TiNi2ZnAl4 (I4/mmm) by DFT-r2SCAN → net magnetic moment μ 0.00 μ_B/atom
Si2CSn (Fmm2), +2% uniaxial strain along [001] by PET-OMat-S (machine-learned potential) → energy relative to the unstrained structure 3.541 meV per atom, σ (uniaxial, tension positive) 3.049 GPa
Ni3Si (Pm-3m), -0.8% uniaxial strain along [110] by DFT-PBEsol (remark: doubtful) → electron-phonon mass enhancement parameter λ 0.104, electron mean free path (EMFP) at room temperature 10.53 nm
Li2TiWO6 (R3) by DFT-r2SCAN → mass per unit volume 5.41 g/cm³, energy relative to the most stable decomposition products 21 meV per atom, energy of cohesion 5.96 eV per atom
K3 O4 V1 (Pmn21) by DFT-r2SCAN → formation enthalpy -2.33 eV per atom
Hg1 Pt3 Tl2 (P6/mmm) by DFT-PBEsol → 300 K nanowire resistivity for a square cross section 8 nm on a side 17.1 uOhm cm
Cu3 Li1 O3 (P4/mmm) by DFT-r2SCAN → formation enthalpy -0.95 eV per atom
Ge1 Pt2 Si1 (Pmn21) by DFT-PBEsol → formation enthalpy -0.62 eV per atom